{"compound": "Ba3Ti2S6", "space_group": "I4/mmm", "system": "(001) biaxial strain, ε = +1%", "method": "DFT (PBEsol)", "wavenumber of the lowest-lying optical phonon at the Brillouin zone centre (negative if imaginary) [cm-1]": 48.51}
{"compound": "La2CrAlO6", "space_group": "P4/mmm", "method": "M05-2X", "remark": "not the ground state", "largest local magnetic moment (spin contribution) [Bohr magnetons]": 2.805}